Compound & Symmetry & Functional & Result \\
\hline
GdRuSi & P4/nmm, #129 & r2SCAN+SOC & magnetic moment 7.65 μB per formula unit \\
NaLiTa7C6N2 & P3m1 & DFT (r2SCAN) & magnetic moment per formula unit 0.00 μB \\